GLLB-SC gives Br1 F2 Na1 (space group No. 166) (remark: doubtful: the differences between the cells may be largely numerical noise or rounding) a hole effective mass mh* harmonically averaged over directions of 1.474 m_e.
r2SCAN+rVV10 predicts that a CaO2(001) [I4/mmm]/Ag2ZnSiS4(010) [Pc] junction has an interfacial work of separation of 0.347 J m⁻², a minimum atom–atom distance between film and substrate of 2.90 angstrom and a potential step due to the interface dipole of -0.254 eV.
DFT (r2SCAN) predicts that C1 Mo1 Si2 V1 Y2 (space group No. 8) (remark: metallic, and in good metals electrons carry most of the heat) has a K/G of 1.70, a longitudinal speed of sound of 6.75 km s⁻¹, a S-wave velocity VS of 3.87 km s⁻¹, an average elastic wave velocity vm of 4.30 km s⁻¹, a θD of 496 K and a minimum lattice thermal conductivity κ_min of 1.2 W/m·K.
r2SCAN+rVV10 with HSE06 band edges gives a TaN(10-10) [P-6m2]/Bi2O3(010) [P2_1/c] Schottky contact (remark: this method failed a lab check: a barrier's change between two metals on one substrate) an n-type Schottky barrier of -0.145 eV and a p-type Schottky barrier of 3.21 eV.
DFT (r2SCAN) predicts that Ir1 Mg2 P1 (space group No. 38) (remark: metallic, and in good metals electrons carry most of the heat) has a K/G of 2.85, a longitudinal speed of sound of 4.51 km s⁻¹, a S-wave velocity VS of 2.20 km s⁻¹, an average elastic wave velocity vm of 2.47 km s⁻¹, a θD of 285 K and a minimum lattice thermal conductivity κ_min of 0.74 W/m·K.
DFT (r2SCAN) predicts that Co2 Ir1 Sn1 (space group No. 166) has a cell volume per atom of 15 Å3/atom.
r2SCAN with hybrid band edges gives 4H-SiC with an amorphous Tm0.8Si0.2O1.37N0.15 overlayer (remark: a learned potential made the glass; 4f levels left out) a valence band offset (4H-SiC relative to Tm0.8Si0.2O1.37N0.15) of 1.553 eV.
DFT (r2SCAN) gives Gd3NCl6 (space group P-1) a cell volume per atom of 24 Å3/atom.
DFT (r2SCAN) gives Ag1 Al2 Y6 (space group No. 71) a shear modulus μ of 29.5 GPa, an elastic modulus of 74.4 GPa, a Poisson's ratio of 0.26, a volumetric mass density of 4.60 g cm⁻³, a bulk modulus (K) of 51.7 GPa and a universal anisotropy index (5G_V/GR + KV/KR − 6) of 0.29.
r2SCAN+rVV10 shifted to the HSE06 gap predicts that C4H14F4N2O2V (space group No. 2) has a refractive index at 589 nm for light polarized at 25° to b of 1.55, a n(589 nm) at 42° from c of 1.56 and a real part of the refractive index at 589 nm with the electric field 15° off the a axis of 1.65.
r2SCAN+D3(BJ) predicts that CsRb2NbSe3Te (space group Cm) has a hole effective mass mh* harmonically averaged over directions of 2.275 m_e and a highest zone-center phonon frequency of the computed cell of 320.9 cm^-1.
DFT (r2SCAN) gives C2 S2 Sc1 Zr3 (space group No. 156) a shear modulus μ of 118 GPa, an elastic modulus of 284 GPa, a Poisson's ratio of 0.21, a volumetric mass density of 5.46 g cm⁻³, a bulk modulus (K) of 162 GPa and a universal anisotropy index (5G_V/GR + KV/KR − 6) of 0.02.